{"formula": "pyridine iodine monochloride", "sg": "P21/m, #11", "xc": "r²SCAN+rVV10", "calculated direct gap E_g^dir [eV]": 2.40, "calculated energy gap including spin-orbit interaction [eV]": 2.17}
{"formula": "monoclinic zinc tungstate", "xc": "DD-RSH-CAM", "calculated largest E_g near the Fermi energy [eV]": 5.462, "calculated E_gap (HOMO-LUMO) [eV]": 5.462}
{"formula": "L21 Fe2TiGa", "case": "j: 1.0, double counting: fixed, bands: pbesol, kelvin: 600", "xc": "PBEsol+DMFT at 600 K with J = 1 eV and a fixed double counting, paramagnetic", "paramagnetic DMFT band gap [eV]": 0.0, "mass enhancement m*/m from DFT+DMFT": 1.88, "DMFT Sommerfeld coefficient per mole of formula units [mJ/(mol K²)]": 25.8, "maximum persistent local magnetic moment along one axis in the paramagnetic state (DMFT) [Bohr magnetons]": 0.74, "largest single-axis instantaneous local moment from dynamical mean-field theory [Bohr magnetons]": 1.97}
{"formula": "Tc2P3", "sg": "C2/m, #12", "xc": "r²SCAN", "remark": "metallic, and in good metals electrons carry most of the heat", "Pugh's ratio B/G": 1.38, "longitudinal sound velocity [km/s]": 7.58, "shear sound velocity [km/s]": 4.60, "mean sound velocity v_m [km/s]": 5.08, "T_Debye [K]": 622, "κ_ph,min [W/m-K]": 1.6}
{"formula": "Sr2Pb", "sg": "Pnma, #62", "xc": "r²SCAN", "net spin moment [Bohr magnetons per atom]": 0.00}
{"formula": "La3Ni6Zn2", "sg": "Im-3m, #229", "xc": "r²SCAN", "EFG tensor eigenvalue V_zz for La [×10²¹ V/m²]": 14.2, "La quadrupolar asymmetry parameter η_Q": 0.00, "magnitude of e²qQ/h at the La site [MHz]": 70.6, "highest pure quadrupole resonance frequency of lanthanum [MHz]": 15.1, "EFG tensor eigenvalue V_zz for Ni [×10²¹ V/m²]": 4.44, "Ni quadrupolar asymmetry parameter η_Q": 0.77}
{"formula": "Ta7Mo", "sg": "Cmmm", "case": "-0.8% biaxial strain in the (010) plane", "xc": "PET-OMat-S (machine-learned potential)", "remark": "without LO-TO splitting", "highest Γ-point phonon frequency [cm^-1]": 189}
{"formula": "ε-dititanium nitride", "case": "+0.75% uniaxial deformation along [110]", "xc": "PET-OMat-S (machine-learned potential)", "total energy per atom referenced to zero strain [meV per atom]": 0.694, "uniaxial stress σ (positive in tension) [GPa]": 1.962}
{"formula": "ZrTiGe", "sg": "P-62m, #189", "xc": "PBEsol", "elastic stiffness coefficient c33 [GPa]": 196.3, "elastic stiffness coefficient c44 [GPa]": 102.9, "Poisson's ratio (Voigt–Reuss–Hill average)": 0.251, "longitudinal wave velocity of the polycrystalline aggregate [km/s]": 6.184, "aggregate shear-wave velocity V_S [km/s]": 3.565, "Debye temperature (elastic) [K]": 452.6}
{"formula": "FeScSe3", "sg": "Ibam, #72", "xc": "r²SCAN+rVV10", "mass density [g cm⁻³]": 4.76, "energy relative to the most stable decomposition products [meV per atom]": 60, "cohesive energy per atom [eV atom⁻¹]": 4.56}
{"formula": "anatase TiO2", "sg": "I41/amd", "case": "Mg on Ti's site next to Nb on Ti's site", "xc": "r²SCAN", "remark": "the host may rearrange around Mg_Ti–Nb_Ti(+1)", "metastable charge-state transition level (+/0) referenced to the VBM [eV]": 0.27}
{"formula": "Bi2IrSe5", "sg": "P-1, #2", "xc": "HSE06+D3", "calculated direct gap E_g^dir [eV]": 0.83, "mass density [g cm⁻³]": 8.16}